compound & space group & system & theory & result \\
\hline
AgSc(SeO$_4$)$_2$ & C2/m & at 300 K & DFT-r2SCAN & force from third-order IFCs as % of that from second-order IFCs at classical thermal displacements 16 \\
NiSnO3 & R3c & at 300 K & r2SCAN+U & force from third-order IFCs as % of that from second-order IFCs at classical thermal displacements 15; percentage contribution of four-phonon processes to the scattering of heat-carrying phonons 3; percentage contribution of tunneling to thermal conductivity 1 \\
FeAs$_2$O$_6$ & C2/m & at 600 K & r2SCAN+U & force from third-order IFCs as % of that from second-order IFCs at classical thermal displacements 15; percentage contribution of four-phonon processes to the scattering of heat-carrying phonons 8; percentage contribution of tunneling to thermal conductivity 5 \\
SrCaGaGeN & P21/m & at 300 K & DFT-r2SCAN & force from third-order IFCs as % of that from second-order IFCs at classical thermal displacements 18; percentage contribution of four-phonon processes to the scattering of heat-carrying phonons 6; percentage contribution of tunneling to thermal conductivity 4 \\
CuScSnS$_4$ & Imma & at 300 K & DFT-r2SCAN & force from third-order IFCs as % of that from second-order IFCs at classical thermal displacements 20; percentage contribution of four-phonon processes to the scattering of heat-carrying phonons 9; percentage contribution of tunneling to thermal conductivity 6 \\
ordered Sn$_{0.25}$Ge$_{0.75}$S & Pm & at 600 K & r2SCAN+rVV10 & force from third-order IFCs as % of that from second-order IFCs at classical thermal displacements 26; percentage contribution of four-phonon processes to the scattering of heat-carrying phonons 14; percentage contribution of tunneling to thermal conductivity 10 \\
KNaGdNbO$_5$ & P4/nmm & at 300 K & DFT-r2SCAN & force from third-order IFCs as % of that from second-order IFCs at classical thermal displacements 16; percentage contribution of four-phonon processes to the scattering of heat-carrying phonons 14; percentage contribution of tunneling to thermal conductivity 17 \\
KNiIO$_6$ (potassium nickel(IV) periodate) & P312 & at 600 K & DFT-r2SCAN & force from third-order IFCs as % of that from second-order IFCs at classical thermal displacements 19; percentage contribution of four-phonon processes to the scattering of heat-carrying phonons 17; percentage contribution of tunneling to thermal conductivity 5 \\
CoTeO4 & P21/c & at 600 K & r2SCAN+U & force from third-order IFCs as % of that from second-order IFCs at classical thermal displacements 19; percentage contribution of four-phonon processes to the scattering of heat-carrying phonons 8; percentage contribution of tunneling to thermal conductivity 5 \\
SrZn$_2$O$_3$ & Immm & at 300 K & DFT-r2SCAN & force from third-order IFCs as % of that from second-order IFCs at classical thermal displacements 20; percentage contribution of four-phonon processes to the scattering of heat-carrying phonons 10; percentage contribution of tunneling to thermal conductivity 10 \\
perovskite strontium hafnium sulfide & Pnma & at 600 K & DFT-r2SCAN & force from third-order IFCs as % of that from second-order IFCs at classical thermal displacements 25; percentage contribution of four-phonon processes to the scattering of heat-carrying phonons 15; percentage contribution of tunneling to thermal conductivity 27 \\
La$_2$Br$_5$ & P2$_1$/m & at 600 K & r2SCAN+rVV10 & force from third-order IFCs as % of that from second-order IFCs at classical thermal displacements 28; percentage contribution of four-phonon processes to the scattering of heat-carrying phonons 13; percentage contribution of tunneling to thermal conductivity 21 \\
CaPdP$_2$O$_7$ & Imma & at 600 K & DFT-r2SCAN & force from third-order IFCs as % of that from second-order IFCs at classical thermal displacements 19; percentage contribution of four-phonon processes to the scattering of heat-carrying phonons 16; percentage contribution of tunneling to thermal conductivity 23 \\
BaPdV$_2$O$_8$ & P$\bar{3}$ & at 300 K & DFT-r2SCAN & force from third-order IFCs as % of that from second-order IFCs at classical thermal displacements 15; percentage contribution of four-phonon processes to the scattering of heat-carrying phonons 11; percentage contribution of tunneling to thermal conductivity 11 \\
Nd3Si2O8Cl & Pnma & at 600 K & DFT-r2SCAN & force from third-order IFCs as % of that from second-order IFCs at classical thermal displacements 19; percentage contribution of four-phonon processes to the scattering of heat-carrying phonons 9; percentage contribution of tunneling to thermal conductivity 21 \\
Ba$_2$SrIn$_2$O$_6$ & I4/mmm & at 300 K & DFT-r2SCAN & force from third-order IFCs as % of that from second-order IFCs at classical thermal displacements 18; percentage contribution of four-phonon processes to the scattering of heat-carrying phonons 16; percentage contribution of tunneling to thermal conductivity 18 \\
YCu2O4 & C2/c & at 300 K & DFT-r2SCAN & force from third-order IFCs as % of that from second-order IFCs at classical thermal displacements 16; percentage contribution of four-phonon processes to the scattering of heat-carrying phonons 3; percentage contribution of tunneling to thermal conductivity 2 \\
SnSi$_2$O$_6$ & C2/c & at 300 K & DFT-r2SCAN & force from third-order IFCs as % of that from second-order IFCs at classical thermal displacements 13; percentage contribution of four-phonon processes to the scattering of heat-carrying phonons 8; percentage contribution of tunneling to thermal conductivity 2 \\
Ca$_8$Bi$_3$Sb$_3$ & C2 & at 300 K & r2SCAN+rVV10 & force from third-order IFCs as % of that from second-order IFCs at classical thermal displacements 21; percentage contribution of four-phonon processes to the scattering of heat-carrying phonons 6; percentage contribution of tunneling to thermal conductivity 14 \\
SrMn(BO$_3$)$_2$ & R$\bar{3}$ & at 300 K & r2SCAN+U & force from third-order IFCs as % of that from second-order IFCs at classical thermal displacements 14; percentage contribution of four-phonon processes to the scattering of heat-carrying phonons 6; percentage contribution of tunneling to thermal conductivity 3 \\
Ba$_8$Zr$_3$Sb$_4$O$_{24}$ & I4/mmm & at 300 K & DFT-r2SCAN & force from third-order IFCs as % of that from second-order IFCs at classical thermal displacements 15; percentage contribution of four-phonon processes to the scattering of heat-carrying phonons 6; percentage contribution of tunneling to thermal conductivity 15 \\
ordered Mg$_{0.5}$Zn$_{0.5}$S & P3m1 & at 300 K & DFT-r2SCAN & force from third-order IFCs as % of that from second-order IFCs at classical thermal displacements 21; percentage contribution of four-phonon processes to the scattering of heat-carrying phonons 10; percentage contribution of tunneling to thermal conductivity 0.00 \\
Ca$_2$MgRuO$_6$ & P2$_1$/c & at 300 K & DFT-r2SCAN & force from third-order IFCs as % of that from second-order IFCs at classical thermal displacements 16; percentage contribution of four-phonon processes to the scattering of heat-carrying phonons 7; percentage contribution of tunneling to thermal conductivity 9 \\
BaLaCuSe3 & Pnma & at 300 K & r2SCAN+rVV10 & force from third-order IFCs as % of that from second-order IFCs at classical thermal displacements 21; percentage contribution of four-phonon processes to the scattering of heat-carrying phonons 8; percentage contribution of tunneling to thermal conductivity 12 \\
MgNi2IrO6 & R3 & at 600 K & r2SCAN+U & force from third-order IFCs as % of that from second-order IFCs at classical thermal displacements 21; percentage contribution of four-phonon processes to the scattering of heat-carrying phonons 6; percentage contribution of tunneling to thermal conductivity 7 \\
CaIn2O4 & Pnma & at 300 K & DFT-r2SCAN & force from third-order IFCs as % of that from second-order IFCs at classical thermal displacements 16; percentage contribution of four-phonon processes to the scattering of heat-carrying phonons 20; percentage contribution of tunneling to thermal conductivity 15 \\
ZnCo(PO4)(OH) & P-1 & at 300 K & r2SCAN+U & force from third-order IFCs as % of that from second-order IFCs at classical thermal displacements 15; percentage contribution of four-phonon processes to the scattering of heat-carrying phonons 18; percentage contribution of tunneling to thermal conductivity 8 \\
BSeF & R3m & at 600 K & r2SCAN+rVV10 & force from third-order IFCs as % of that from second-order IFCs at classical thermal displacements 21 \\
HfNH & F$\bar{4}$3m & at 300 K & DFT-r2SCAN & force from third-order IFCs as % of that from second-order IFCs at classical thermal displacements 17; percentage contribution of four-phonon processes to the scattering of heat-carrying phonons 6; percentage contribution of tunneling to thermal conductivity 0.00 \\
WMoSe4 & P-6m2 & at 600 K & r2SCAN+rVV10 & force from third-order IFCs as % of that from second-order IFCs at classical thermal displacements 18; percentage contribution of four-phonon processes to the scattering of heat-carrying phonons 4; percentage contribution of tunneling to thermal conductivity 0.00 \\
hexagonal WC & P-6m2 & at 300 K & DFT-r2SCAN & force from third-order IFCs as % of that from second-order IFCs at classical thermal displacements 9; percentage contribution of four-phonon processes to the scattering of heat-carrying phonons 4; percentage contribution of tunneling to thermal conductivity 0.00 \\
MgTiF6 & R-3 & at 300 K & DFT-r2SCAN & force from third-order IFCs as % of that from second-order IFCs at classical thermal displacements 18; percentage contribution of four-phonon processes to the scattering of heat-carrying phonons 21; percentage contribution of tunneling to thermal conductivity 11 \\